Calculated properties

Within r2SCAN, In2Al2NSb3 in P-4m2 is found to have a ρ_calc of 5.187 g cm⁻³, a ⟨dNN⟩ of 2.517 Å, an a of 4.237 Å, a lattice parameter c of 11.82 Å and an average of the 4 shortest interatomic distances from the N site of 2.325 Å.